Computed values

| Formula | Symmetry | Functional | Remark | Result |
|---|---|---|---|---|
| NbMoN2 | P-6 | GGA-PBEsol | - | volume of the conventional unit cell (12 atoms) 131.3 Å³ |
| Mn4Ni5 | I4/mmm | MEAM (force field) | not the ground state | volume of the conventional unit cell 208.9 Å³; number of formula units Z 2 |
| α-PbO2-type GeO2 | Pbcn | r²SCAN | - | volume of the conventional unit cell (12 atoms) 109.5 Å³ |
| IrNi2ZnB | P4/mmm | PET-OMat-S (machine-learned potential) | - | unit-cell volume 59.89 Å³; number of formula units Z 1; volume per atom 11.98 Å³ |
| Zr2RuZn3 | R-3m | r²SCAN | - | volume of the conventional unit cell (hexagonal axes, 18 atoms) 293.8 Å³; volume per atom 16.32 Å³ |
| ordered In0.25Al0.75As0.75Sb0.25 | Cm | HSE | - | cell volume V (16 atoms) 410.7 Å³; volume per atom 25.67 Å³ |
| RbNiNp2S4 | Cmcm | r²SCAN | - | volume of the conventional unit cell (Z = 4) 766.7 Å³ |
| Ta7Si | P4/mbm | r²SCAN | - | unit cell volume 1119 Å³; number of formula units Z 8; volume per atom 17.48 Å³ |